crystal & space group & case & theory & remark & E$_{sol}$ relative to the pure solute element [eV] \\
\hline
tetragonal Sn$_{2}$ZnY & No. 129 & Ru in dilute solid solution & r²SCAN & it replaces Zn; with a chemical potential of -0.14 eV for the replaced atom & 0.02 \\
hexagonal AgMgY & No. 189 & Ga in dilute solid solution & r²SCAN & it replaces Ag; with a chemical potential of -0.63 eV for the replaced atom & -1.55 \\
1T-hafnium ditelluride & - & Si in dilute solid solution & r2SCAN+rVV10 & it replaces Hf; with a chemical potential of -2.89 eV for the replaced atom & 0.65 \\
rhombohedral Ni$_{12}$YB$_{6}$ & No. 166 & Te in dilute solid solution & r²SCAN & it replaces Y; with a chemical potential of -2.38 eV for the replaced atom & 2.16 \\
A15 Ti$_{3}$Sb & - & P in dilute solid solution & r²SCAN & it replaces Sb; with a chemical potential of -1.78 eV for the replaced atom & -2.08 \\
cubic yttrium hexaboride (YB$_{6}$) & No. 221 & Si in dilute solid solution & r²SCAN & it replaces Y; with a chemical potential of -3.23 eV for the replaced atom & 2.32 \\